Calculated properties

compound & space group & system & theory & remark & result \\
\hline
TaVMoRu & #216 & - & SCAN & doubtful & Fermi-surface average of v_F 3.406 10⁵ m/s \\
Lu0.7Sc1.3Si2O7 & C2/m & random alloy & HSE06 & - & computed band gap 6.47 eV \\